With r2SCAN meta-GGA, we obtain for LaRu2As2 in P4/nmm, No. 129 an average interband dielectric loss factor ε″ over the 800–2500 nm band of 27. With HSE06 hybrid DFT, we obtain for Ti6NiAl in Pm-3, No. 200 (biaxial ε∥ = +1%, (001) plane) an electronic density of states near the Fermi level (within about 0.2 eV) of 0.757 states/eV per atom, a ΔE vs. the undeformed cell of 2.089 meV/atom and an average in-plane stress (σxx + σyy)/2 (tensile > 0) of 2.136 GPa. With r2SCAN meta-GGA, we obtain for Mn4Fe2GaSn in Pmmm, No. 47 an electronic density of states near the Fermi level (within about 0.2 eV) of 0.825 states/eV per atom, a near-EF spin polarization of -5.52 % and a maximum spin magnetic moment on a single atom of 3.021 Bohr magnetons. Calculations on BiPd3O6 in Cmmm with r2SCAN meta-GGA yield a L* value of 67, a CIELAB a* of -3, a color parameter b* of 1 and a C* (CIELAB color) of 3. With DFT (PBEsol), we obtain for LaCu4Sn2 in I4/mcm (on the lattice of SrCu4Sn2) a bulk modulus K of 96 GPa. With r2SCAN meta-GGA, we obtain for Sr2Pd5Cu2Sb in P4/mbm, No. 127 a principal component of the electric field gradient at the strontium site of 3.43 ×10²¹ V/m², an asymmetry parameter of the electric field gradient at Sr of 0.60, an absolute value of the nuclear quadrupole coupling constant of strontium of 25.3 MHz, a highest Sr NQR frequency of 4.08 MHz, a principal component of the electric field gradient at the copper site of -6.10 ×10²¹ V/m² and an asymmetry parameter of the electric field gradient at Cu of 0.50. With r2SCAN meta-GGA, we obtain for TiV in Pm a Ti 3d PDOS at EF (states/eV/Ti atom) of 0.94 and a V 3d PDOS at EF (states/eV/V atom) of 0.59. With r²SCAN linear response, Monte Carlo, we obtain for Fe2Co3Al in P-3m1 (transition: Curie) a Curie point from linear-response theory of 1903 K. Calculations on substitutional dysprosium on the magnesium site in Mg2TeS in P3m1, No. 156 (Wyck. 1a, frac. coords. 0 0 0) with HSE06 hybrid DFT (remark: further charges may be stable; 4f levels left out) yield a (0/+1) defect level above the top of the valence band of 2.33 eV and a donor ionization energy (0/+1) of 0.07 eV. With HSE06 hybrid DFT, we obtain for Sc2Sn in P63/mmc a lowest zone-center optical phonon frequency (negative if imaginary) of 84.06 cm-1. Calculations on Co4Ni4Ir in I4/mmm, No. 139 with r2SCAN meta-GGA yield an ε″ (interband, 3 eV) of 15 and an ε″ (interband, 5 eV) of 4.7. Calculations on LiLa2Sn6 in Cmm2 (no spin) with r2SCAN meta-GGA yield a volume of 27.5 Å³ per atom. Calculations on Y2AsTe in R-3m, No. 166 with r²SCAN+rVV10 yield a transport spin polarization (negative if minority spins dominate) of 0.00 %, a root mean square Fermi velocity of 6.53 10⁵ m/s, a smallest principal plasma frequency of 3.13 eV, a product of bulk resistivity and electron mean free path of 20.6 10⁻¹⁶ Ω m², a resistivity–mean free path product along the most favorable axis of 17.4 10⁻¹⁶ Ω m² and a worst-axis ρλ product of 32.8 10⁻¹⁶ Ω m². With r²SCAN with HSE06 band edges, we obtain for substitutional erbium on the silver site in triclinic silver dimolybdate (2i site at (0.23, 0.73, 0.54), in equilibrium with the host's decomposition products) (remark: further charges may be stable) a midgap formation energy of 1.29 eV. With r2SCAN meta-GGA, we obtain for Pd2Si on BP(001) an interfacial energy σ of 1.06 J/m2. Calculations on ZrTi3Mo2 in P4/mmm, No. 123 with r2SCAN meta-GGA yield a hyperbolic bandwidth of 0.00 eV and an average interband dielectric loss factor ε″ over the 800–2500 nm band of 53.